According to PBEsol+DMFT, Ni2Pt (P-3m1) (on the lattice of Ir2Pt) has a linear specific heat coefficient γ of 81.60 mJ/(mol K²).
At the PBEsol+DMFT level, Co4IrRu (Amm2) shows a linear specific heat coefficient γ of 53.070 mJ/(mol K²).
According to PBEsol+DMFT, Sn2Rh (Fm-3m) has a linear specific heat coefficient γ of 2.736 mJ/(mol K²).
At the PBEsol+DMFT level, Ti2V4CN5 (P3m1) (on the lattice of Ti2W4CN5) shows a linear specific heat coefficient γ of 31.16 mJ/(mol K²).
According to PBEsol+DMFT, AuCoBa2N (P4/mmm) has a linear specific heat coefficient γ of 29.420 mJ/(mol K²).
At the PBEsol+DMFT level, CuClI (C2/m) shows a linear specific heat coefficient γ of 2.499 mJ/(mol K²).
According to PBEsol+DMFT, Nb2ScO6 (P-1) has a linear specific heat coefficient γ of 13.788 mJ/(mol K²).
According to PBEsol+DMFT, NiP (Cmcm) (on the lattice of MoP) has a linear specific heat coefficient γ of 2.736 mJ/(mol K²).
According to PBEsol+DMFT, AuPtRuV (Pmmm) (biaxially strained by -1.5% in the (100) plane) has a linear specific heat coefficient γ of 21.100 mJ/(mol K²).
At the PBEsol+DMFT level, TaTiPtSe6 (Cm) (at 1 GPa) shows a linear specific heat coefficient γ of 12.285 mJ/(mol K²).
According to PBEsol+DMFT, TaVGe (I4/mmm) has a linear specific heat coefficient γ of 11.031 mJ/(mol K²).
According to PBEsol+DMFT, CoSc2 (I4/mcm) has a linear specific heat coefficient γ of 9.249 mJ/(mol K²).
According to PBEsol+DMFT, B20 CrGe (P213) (+1.5% uniaxial strain along [111], other dimensions held) has a linear specific heat coefficient γ of 14.132 mJ/(mol K²).
According to PBEsol+DMFT, GaCoMnTi (F-43m) (-2.4% (001) biaxial strain, out-of-plane dimension fixed) has a linear specific heat coefficient γ of 40.64 mJ/(mol K²).
According to PBEsol+DMFT, ZnTi (Cmmm) has a linear specific heat coefficient γ of 1.038 mJ/(mol K²).
At the PBEsol+DMFT level, Ni4InSb (Cmcm) shows a linear specific heat coefficient γ of 12.210 mJ/(mol K²).
According to PBEsol+DMFT, Ni6PtPd (P-6m2) (SL with (m, n) = (1, 1)) has a linear specific heat coefficient γ of 133.68 mJ/(mol K²).
At the PBEsol+DMFT level, Nb (Fddd) (biaxially strained by -0.75% in the (010) plane) shows a linear specific heat coefficient γ of 2.885 mJ/(mol K²). Experimentally, unstrained Nb (bcc, Im-3m) has a Sommerfeld coefficient of 7.8 mJ/(mol K²).
According to PBEsol+DMFT, CoFe (Pmma) (remark: not the ground state) has a linear specific heat coefficient γ of 15.718 mJ/(mol K²).
At the PBEsol+DMFT level, MoSi (Cmcm) shows a linear specific heat coefficient γ of 2.738 mJ/(mol K²).
According to PBEsol+DMFT, NiSrSi (P4/nmm) has a linear specific heat coefficient γ of 4.671 mJ/(mol K²).
At the PBEsol+DMFT level, SrMo2Si2C (P4/mmm) shows a linear specific heat coefficient γ of 8.160 mJ/(mol K²).
According to PBEsol+DMFT, NiPtO2 (R-3m) (remark: not the ground state) has a linear specific heat coefficient γ of 45.60 mJ/(mol K²).
According to PBEsol+DMFT, YCo2B2 (Fddd) has a linear specific heat coefficient γ of 5.680 mJ/(mol K²).
According to PBEsol+DMFT, an Al4Fe5Si(110) slab (P4/mmm) (4.0 Å thick) has a linear specific heat coefficient γ of 157.9 mJ/(mol K²).
According to PBEsol+DMFT, RuSrGe3 (I4mm) has a linear specific heat coefficient γ of 7.005 mJ/(mol K²).
At the PBEsol+DMFT level, GaIrFeHf (F-43m) shows a linear specific heat coefficient γ of 1.428 mJ/(mol K²).
According to PBEsol+DMFT, ZnRuSr2O6 (I4/m) has a linear specific heat coefficient γ of 64.80 mJ/(mol K²).
According to PBEsol+DMFT, VTaHf2S4Se4 (C2/m) has a linear specific heat coefficient γ of 69.43 mJ/(mol K²).
According to PBEsol+DMFT, GaCu2AgS4 (I-42m) has a linear specific heat coefficient γ of 16.816 mJ/(mol K²).
At the PBEsol+DMFT level, Al5CoTi2 (P4/mmm) (P = 3 GPa) shows a linear specific heat coefficient γ of 19.728 mJ/(mol K²).
At the PBEsol+DMFT level, NbO (P-6m2) shows a linear specific heat coefficient γ of 2.604 mJ/(mol K²). In experiments on NbO (ordered defect NaCl, Pm-3m), the Sommerfeld coefficient is 2.48 mJ/(mol K²).